DFT (r2SCAN) run on Cs3SnSb3 in Cm finished: cell volume (Z = 2) = 636.5 Å³
DFT (r2SCAN) run on CaGeHg₂ in Fm3̄m finished: cell volume (Z = 4) = 370.4 Å³
r²SCAN+SOC run on GaInLaSn in Pmmm finished: cell volume (Z = 1) = 102.3 Å³
PET-OMat-S (machine-learned potential) run on LaNi₂Si in Pmmn finished: cell volume (Z = 2) = 140.5 Å³